{"compound": "orthorhombic Y6Si5", "space_group": "No. 72", "method": "r2SCAN", "unit cell volume (44 atoms) [Å³]": 1049, "volume per atom [Å³]": 23.83}
{"compound": "hexagonal ZrSiO4", "space_group": "No. 187", "method": "PBE", "conventional cell volume (12 atoms) [Å³]": 284.7}